## InLuF4 (C2/c, monoclinic)
PET-MAD-S 1.6 (machine-learned potential) results
unit cell volume: 429.9 Å³
number of formula units Z: 4

## TaSbS5 (I4mm, tetragonal)
MACE-MPA-0 (machine-learned potential) results
unit cell volume (Z = 2): 496.5 Å³

## PbSi4O9 (P-6c2)
TM results
unit cell volume: 336.4 Å³
number of formula units Z: 2

## ZnLi2NaF6 (C2/c, monoclinic)
r²SCAN results
unit cell volume (Z = 4): 460.0 Å³
volume per atom: 11.50 Å³